DFT results

Li13(PNO3)(PO4)3 (Pm) / r2SCAN+rVV10 / unit cell volume: 312.8 Å³ / number of formula units Z: 1